rock salt hafnium nitride, compare: structure
functional: LDA against the same structure relaxed again
LDA energy above the lower-energy polymorph in the trial report: 16 meV per atom